PuI₃Br in Imma, #74 by r2SCAN+rVV10 -> Pu 6d PDOS per atom integrated over occupied states 2.3, Pu 5f PDOS per atom integrated over occupied states 5.1, centre of gravity of the occupied Pu 5f states with respect to the top of the valence band -1.43 eV, I 5p PDOS per atom integrated over occupied states 5.1, centre of gravity of the occupied I 5p states with respect to the top of the valence band -1.51 eV, Br 4p PDOS per atom integrated over occupied states 5.2
ferroelectric lithium tantalate in R3c, #161 by r2SCAN -> heat of formation -2.95 eV/atom; vs experiment: formation enthalpy -1419.2 kJ/mol (hexagonal, 298 K)
Au₃In₃Sb in R-3, #148 by r2SCAN -> reflectivity at 450 nm 76 %, reflectivity at 550 nm 76 %, reflectivity at 633 nm 78 %, reflectivity at 650 nm 78 %
NiMoO3 in R-3, +2% biaxial strain in the (0001) plane, other dimensions held by HSE06 (remark: doubtful: the cells may be in different spin or electronic states, so their differences needn't come from the stated change) -> highest spin magnetic moment among all atomic sites 1.625 Bohr magnetons